Simulation summary

## SrAsH (P21/m)
r2SCAN meta-GGA results
quadrupole coupling size (As): 210 MHz
highest NQR line (As): 105 MHz
field gradient Vzz (H): 1.28 ×10²¹ V/m²
field gradient's asymmetry (H): 0.02
quadrupole coupling size (H): 0.088 MHz
highest NQR line (H): 0.067 MHz

## RhVS3 (P21/m)
r2SCAN+rVV10 results
density: 4.92 g/cm³
energy above competing phases: 57 meV/atom
cohesive energy: 4.89 eV/atom